DFT results

Sr2YTaO6 in P21/c, #14 | PBEsol | cell volume V: 277.6 Å³ | number of formula units Z: 2
PtNi3GeSi3 in Pm, #6 | PBE | cell volume V: 108.3 Å³ | number of atoms in the cell: 8
Mo2CuNiAl8 in P4/mmm | EAM (force field) | cell volume V (12 atoms): 239.6 Å³
Cd2OS in I-42d, #122 | HSE06 | cell volume V (Z = 4): 325.1 Å³ | volume per atom: 20.32 Å³
Ti4NbC4N in Imm2, #44 | r2SCAN | cell volume V: 204.8 Å³ | number of atoms in the cell: 20
Cs6Cd6Te11 in Pmc21 | r²SCAN+rVV10 | cell volume V (46 atoms): 1844 Å³
FeCo3Ni3 in I4mm, #107 | r2SCAN | cell volume V (14 atoms): 150.8 Å³
CoGaGeO5 in P-1, #2 | r²SCAN+U | cell volume V (32 atoms): 321.6 Å³ | volume per atom: 10.05 Å³
In2AlSb2As in P3m1, #156 | LDA | cell volume V: 178.8 Å³ | number of atoms in the cell: 6
M'-YTaO4 in P2/c, #13 | PBEsol | cell volume V (Z = 2): 145.3 Å³
Cs4CuSb2Cl12 in C2/m | r²SCAN+rVV10 | cell volume V (Z = 2): 1129 Å³
Fe6AlGe in P-6m2 | r2SCAN | cell volume V: 97.68 Å³ | number of atoms in the cell: 8 | volume per atom: 12.21 Å³
Ag2CdSiSe3Te in Cm, #8 | PET-OMAD-S (machine-learned potential) | cell volume V (Z = 2): 419.8 Å³ | volume per atom: 26.24 Å³
ilmenite-type MgGeO3 in R-3 | PET-OMat-S (machine-learned potential) | cell volume V (hexagonal axes, 30 atoms): 303.1 Å³
ordered Ga0.25Al0.75Sb0.25P0.25As0.5 in Amm2, #38 | r2SCAN | cell volume V: 379.6 Å³ | number of atoms in the cell: 16
Cu2Al in Fm-3m, #225 | EAM (force field) | cell volume V (Z = 4): 188.5 Å³ | volume per atom: 15.71 Å³
RbTaSCl4 in C2, #5 | HSE06+D3 | cell volume V: 418.8 Å³ | number of formula units Z: 2
CsLiMnTe2 in I-4m2, #119 | r2SCAN (remark: not the ground state) | cell volume V: 331.2 Å³ | number of atoms in the cell: 10 | volume per atom: 33.12 Å³
YBiCl6 in P-3, #147 | r²SCAN+D4 | cell volume V: 393.0 Å³ | number of atoms in the cell: 16 | volume per atom: 24.56 Å³
ordered Sc0.25In0.25Al0.5N in Pm, #6 | PET-OMAD-S (machine-learned potential) | cell volume V (8 atoms): 99.36 Å³ | volume per atom: 12.42 Å³
L12 NbZn3 in Pm-3m, #221 | PBE | cell volume V: 60.21 Å³ | number of atoms in the cell: 4 | volume per atom: 15.05 Å³
Fe3Pt in R-3m, #166 | MEAM (force field) | cell volume V (hexagonal axes): 152.0 Å³ | number of atoms in the cell: 12
TiMg in Pm-3m | EAM (force field) | cell volume V: 39.30 Å³ | number of formula units Z: 1
KYbMg2O4 in P4/mmm | r2SCAN | cell volume V (Z = 1): 107.4 Å³
TiMoSn2S8 in P2/m | rev-vdW-DF2 | cell volume V (Z = 1): 250.6 Å³
Y2NiPdSn in Imm2, #44 | PET-OMat-S (machine-learned potential) | cell volume V: 211.7 Å³ | number of atoms in the cell: 10
KCa2PuO6 in R3, #146 | r2SCAN | cell volume V (hexagonal axes, Z = 3): 471.6 Å³ | volume per atom: 15.72 Å³
ordered In0.25Ga0.25Al0.5P0.5Sb0.5 in Cm, #8 | r²SCAN+rVV10 | cell volume V (16 atoms): 409.5 Å³
V2BeB2 in P4/mbm | r2SCAN | cell volume V: 88.70 Å³ | number of formula units Z: 2
ThIr3B2 in P6/mmm, #191 | PBEsol | cell volume V: 82.08 Å³ | number of atoms in the cell: 6
ordered Mg0.4Cd0.2Zn0.4O in R3m, #160 | PET-OMAD-S (machine-learned potential) | cell volume V (hexagonal axes, 30 atoms): 379.4 Å³
Li4Al3Si3O12Cl in P-43n, #218 | r²SCAN+rVV10 | cell volume V: 590.6 Å³ | number of formula units Z: 2